DFT (r2SCAN) run on BaCuF₆ (R3̄m) finished: first-neighbor distance r(Cu–F) = 1.81 Å, first-neighbor distance r(Ba–F) = 2.90 Å